{"compound": "Ga2AlPAs2", "space_group": "Imm2", "method": "PET-OMat-S+D3(BJ) (machine-learned potential)", "unit-cell volume (Z = 2) [Å³]": 263.1}
{"compound": "γ-CuTi-type TiAg", "method": "PET-OMAD-S (machine-learned potential)", "volume of the unit cell [Å³]": 66.05, "number of atoms in the cell": 4}
{"compound": "Y3SiN4F", "space_group": "I4/mcm", "method": "r2SCAN meta-GGA", "unit cell volume [Å³]": 436.3, "number of atoms in the cell": 36}
{"compound": "PdPt7", "space_group": "Fm-3m", "method": "r2SCAN meta-GGA", "unit cell volume (Z = 4) [Å³]": 486.7, "volume per atom [Å³]": 15.21}
{"compound": "scandium orthotantalate", "space_group": "P-4m2", "method": "r2SCAN meta-GGA", "unit cell volume (Z = 1) [Å³]": 63.07}
{"compound": "SrVGe3", "space_group": "P63/mmc", "method": "r2SCAN meta-GGA", "volume of the conventional unit cell (Z = 2) [Å³]": 197.1}
{"compound": "Zn(SH)2", "space_group": "Fdd2", "method": "HSE06 hybrid DFT", "unit cell volume (40 atoms) [Å³]": 725.6}
{"compound": "PtPdTe3S", "space_group": "P3m1", "method": "r2SCAN+D3(BJ)", "volume of the unit cell [Å³]": 135.1, "number of formula units Z": 1, "volume per atom [Å³]": 22.51}
{"compound": "zinc tetracyanidoborate", "space_group": "P-3m1", "method": "r2SCAN+rVV10", "unit cell volume [Å³]": 283.5, "number of formula units Z": 1}
{"compound": "MnFeNi6", "space_group": "P4/mmm", "method": "DFT (PBEsol)", "volume of the unit cell (Z = 1) [Å³]": 85.84, "volume per atom [Å³]": 10.73}
{"compound": "Ta2Re4W", "space_group": "C2/m", "method": "HSE12s", "cell volume V [Å³]": 217.9, "number of formula units Z": 2}
{"compound": "Sn2SrCaNb4O12", "space_group": "I4/mmm", "method": "MACE-MPA-0 (machine-learned potential)", "cell volume [Å³]": 543.3, "number of formula units Z": 2, "volume per atom [Å³]": 13.58}
{"compound": "Li3AlF6", "space_group": "R-3", "method": "r2SCAN meta-GGA", "cell volume V (hexagonal axes, 30 atoms) [Å³]": 283.5}
{"compound": "brenkite (Ca2(CO3)F2)", "method": "r2SCAN meta-GGA", "conventional cell volume [Å³]": 372.8, "number of atoms in the cell": 32}
{"compound": "kesterite copper zinc tin sulphide", "method": "PET-OMat-S (machine-learned potential)", "conventional cell volume (16 atoms) [Å³]": 325.4}
{"compound": "cubic perovskite BaVO3", "method": "r2SCAN meta-GGA", "unit-cell volume (Z = 1) [Å³]": 60.95, "volume per atom [Å³]": 12.19}